Computed values

We ran r2SCAN+U on a (012) slab of Al<sub>3</sub>VO<sub>6</sub> (aluminum vanadium oxide) [R-3] and found that its surface energy is 1.72 J/m².

When a Li<sub>Ca</sub> center in Ca<sub>3</sub>Al<sub>3</sub>NbSi<sub>2</sub>O<sub>14</sub> [P321] (optimal growth conditions for forming the defect) is calculated with r2SCAN with HSE06 band edges, the formation energy with Fermi level at valence band top (charge +2) is 1.87 eV, the formation energy with Fermi level at valence band top (charge 0) is 2.35 eV and the formation energy with Fermi level at valence band top (charge -1) is 4.18 eV.

We ran r2SCAN+rVV10 on trigonal Ag<sub>2</sub>F (10-10) on a rhombohedral InF<sub>3</sub> (01-12) substrate and found that its shortest distance across is 2.05 Å and its interface dipole is 0.147 eV.

We ran HLE17 on HfSnO<sub>4</sub> (hafnium tin oxide) [Cmmm] (biaxially strained by -0.5% in the (001) plane) and found that its calculated smallest direct gap is 2.834 eV.

We ran r2SCAN on the V-Co-Ru-Rh compound VCoRuRh [Pmmm] and found that its plasma frequency is 4.80 eV, its rms Fermi velocity is 3.86 ×10⁵ m/s, its resistivity times mean free path is 8.95 ×10⁻¹⁶ Ω m², its lowest plasma frequency is 3.66 eV, its highest plasma frequency is 5.55 eV and its resistivity times mean free path along best axis is 6.82 ×10⁻¹⁶ Ω m².

When Ti2Co5NiAl4 [I4/mmm] is calculated with PBEsol, the bulk modulus is 191 GPa.

We ran r2SCAN with spin–orbit coupling on TiRb2I4Cl2 [C2/m, #12] and found that its r2SCAN gap with the coupling is 1.08 eV.

When HgNiMn<sub>2</sub>O<sub>6</sub> (mercury nickel manganese oxide) [Cmcm] is calculated with r2SCAN+U, the formation energy is -1.42 eV per atom.

When the Mg-Co-Ga compound Mg<sub>2</sub>CoGa<sub>3</sub> [Cmcm] is calculated with r2SCAN, the electrons per atom (filled shells, Co 3d) is 8.1, the band centre from the Fermi level (filled shells, Co 3d) is -1.75 eV, the electrons per atom (filled shells, Ga 4s) is 1.2, the band centre from the Fermi level (filled shells, Ga 4s) is -7.05 eV, the electrons per atom (filled shells, Ga 4p) is 2.8 and the band centre from the Fermi level (filled shells, Ga 4p) is -4.01 eV.

When In<sub>5</sub>GaAs<sub>3</sub>Sb<sub>3</sub> [Pmm2] (under biaxial strain of +1.5% in the (100) plane, other dimensions fixed) is calculated with mBEEF (remark: doubtful), the extinction coefficient at 589 nm is 1.483.

When rhombohedral CdCl<sub>2</sub> (0001) on a cubic BaS (100) substrate is calculated with r2SCAN+rVV10, the work of separation is 0.248 J/m², the shortest distance across is 3.54 Å and the interface dipole is 0.00473 eV.

We ran r2SCAN+rVV10 on C<sub>6</sub>H<sub>6</sub>CdN<sub>4</sub> [P-1] and found that its nearest neighbours (C–H) is 1.08 Å, its nearest neighbours (C–N) is 1.16 Å, its nearest neighbours (Cd–C) is 2.19 Å and its nearest neighbours (Cd–N) is 2.31 Å.

We ran r2SCAN+rVV10 on IrBr<sub>2</sub>F<sub>2</sub> [Cmmm] and found that its magnetic moment is 0.00 μB per atom.

When cubic TiRe (110) on a tetragonal LaSF (001) substrate is calculated with r2SCAN+rVV10 (remark: this method failed a lab check: work of separation), the work of separation is 2.14 J/m².

We ran r2SCAN on Gd<sub>16</sub>Ga<sub>8</sub>O<sub>35</sub> (gadolinium gallium oxide) [P1] (remark: the magnetic order is undecided) and found that its magnetic moment is 0.00 μB per atom.

We ran r2SCAN on Ag3Mg2F7 [I4/mmm] and found that its strongest infrared line is 555 cm-1, its strongest infrared line's intensity is 676 km/mol, its total infrared intensity is 2741 km/mol and its highest polar longitudinal frequency is 600 cm-1.

When electrons in Sr6CaZr(BO3)6 [R-3] is calculated with r2SCAN with spin–orbit coupling (remark: The electrons are so heavy that they may hop rather than move in bands, which the calculation assumes), the Seebeck coefficient at 600 K (doping 1e+18 per cm³) is -768 μV/K, the Seebeck coefficient at 600 K (doping 1e+19 per cm³) is -570 μV/K, the Seebeck coefficient at 600 K (doping 1e+20 per cm³) is -371 μV/K and the Seebeck coefficient at 600 K (doping 1e+21 per cm³) is -173 μV/K.

We ran r2SCAN+rVV10 on the Ti-Rh-Ga compound TiRhGa [P6<sub>3</sub>/mmc] and found that its density is 8.48 g/cm³, its cohesive energy is 5.39 eV/atom and its states at Fermi level is 0.346 per eV per atom.

When holes in Cd4ZnTe5 [R3m] is calculated with r2SCAN with spin–orbit coupling (remark: The undoped crystal's own electrons and holes change the coefficient by 10 μV/K or more up to 10¹⁸ per cm³ at 900 K, and the second set's often at heavier doping and lower temperature too. Those values hang on the gap, and on giving electrons and holes the same relaxation time. r2SCAN usually makes a gap too narrow. HSE06 gives these bands a gap of 1.28 eV), the Seebeck coefficient at 300 K (doping 1e+18 per cm³) is 414 μV/K, the Seebeck coefficient at 300 K (doping 1e+19 per cm³) is 233 μV/K, the Seebeck coefficient at 300 K (doping 1e+20 per cm³) is 102 μV/K and the Seebeck coefficient at 300 K (doping 1e+21 per cm³) is 31 μV/K.

When the Na-Y-Fe-Sn compound NaY<sub>3</sub>Fe<sub>4</sub>Sn<sub>12</sub> [Pm-3n] is calculated with r2SCAN, the volume is 22.5 Å³ per atom.

We ran r2SCAN on the Sr-Cu-Au-Al compound SrCuAu<sub>4</sub>Al<sub>2</sub> [R-3m] and found that its unscreened plasma energy of free electrons is 5.74 eV, its least unscreened plasma energy over polarisations is 2.93 eV, its lowest plasmon is 11.90 eV, its plasmonic quality −ε1/ε2 at 633 nm is 0.60, its sunlight absorbed by an opaque piece is 28 % and its daylight through a 10 nm film is 26 %.

We ran r2SCAN+rVV10 on C<sub>9</sub>H<sub>11</sub>ClN<sub>2</sub>O [P-1] and found that its electron mass (at 12° from a) is 6.7 m_e, its electron mass (at 13° from the normal to the ab plane) is 10 m_e and its electron mass (at 14° from b) is 33 m_e.

When the Ca-La-Bi compound CaLa<sub>2</sub>Bi<sub>2</sub> [P4/mbm] is calculated with r2SCAN, the density is 7.12 g/cm³, the energy above competing phases is 9 meV/atom, the cohesive energy is 3.98 eV/atom and the states at Fermi level is 0.29 per eV per atom.

When Pt<sub>7</sub>AuBi<sub>2</sub>Sb<sub>2</sub> (platinum gold bismuth antimonide) [I4/mmm] is calculated with r2SCAN, the mean Bader charge (Pt) is -0.44 e, the mean Bader charge (Au) is 0.05 e, the mean Bader charge (Bi) is 0.68 e and the mean Bader charge (Sb) is 0.83 e.

When CsRb<sub>3</sub>Hg<sub>4</sub>Br<sub>12</sub> (cesium rubidium mercury bromide) [R32] is calculated with r2SCAN+rVV10, the energy above hull is 142 meV/atom, the cohesive energy is 2.22 eV/atom, the density is 3.85 g/cm³ and the formation energy with spin-orbit coupling is -1.021 eV/atom.

When C<sub>22</sub>H<sub>28</sub>Cl<sub>6</sub>O<sub>9</sub> [R3m] is calculated with HSE06, the calculated least direct gap is 5.59 eV and the calculated band gap with spin-orbit coupling is 5.56 eV.

We ran r2SCAN+rVV10 on the Y-Cu-Bi compound Y<sub>5</sub>CuBi<sub>3</sub> [P-62m] and found that its net spin moment (with spin-orbit coupling) is 2.16 μB per formula unit.

We ran r2SCAN with HSE06 band edges on a V<sub>Ge</sub> center in MgGeN<sub>2</sub> (magnesium germanium nitride) [I-42d] and found that its zero phonon line (hole capture at charge 0) is 2.24 eV, its relaxation energy (hole capture at charge 0) is 1.04 eV, its mean phonon energy (hole capture at charge 0) is 40 meV, its lower bound on the Huang Rhys factor (hole capture at charge 0) is 26.1, its classical barrier to nonradiative capture (hole capture at charge 0) is 0.35 eV and its emission peak if radiative (hole capture at charge 0) is 1.20 eV.

We ran r2SCAN+rVV10 on Sc<sub>2</sub>MgGeO<sub>5</sub> [P3m1] and found that its onset of strong absorption (10 per μm) is 2.942 eV, its reflectance at 589 nm is 17.18 %, its refractive index at 589 nm is 2.416, its extinction coefficient at 589 nm is 0.000, its refractive index at 193 nm is 2.410 and its extinction coefficient at 193 nm is 1.592.

When luzonite-type InGa<sub>3</sub>As<sub>4</sub> is calculated with r2SCAN+rVV10, the electrons per atom (filled shells, As 4s) is 1.4, the band centre from the valence band top (filled shells, As 4s) is -10.93 eV, the electrons per atom (filled shells, As 4p) is 3.7 and the band centre from the valence band top (filled shells, As 4p) is -2.96 eV.

When amorphous Ge<sub>0.28</sub>Sb<sub>0.39</sub>Se<sub>0.33</sub> is calculated with r2SCAN+rVV10 (remark: a learned potential made the glass), the harmonic heat capacity (500 K) is 0.262 J/(g K) and the harmonic heat capacity (600 K) is 0.263 J/(g K).

We ran r2SCAN on the La-Co-Zn compound La<sub>2</sub>Co<sub>5</sub>Zn<sub>12</sub> [R-3m] and found that its field gradient Vzz (La) is -1.53 ×10²¹ V/m², its field gradient's asymmetry (La) is 0.00, its quadrupole coupling size (La) is 7.62 MHz and its highest NQR line (La) is 1.63 MHz.